Calculated properties

r²SCAN gives CsKPdH2 (Pnma, No. 62) a magnetic moment of 0.00 μB/formula unit. r²SCAN predicts that Lu2ZrO5 (P-1, No. 2) has a total magnetic moment per formula unit of 0.00 μB.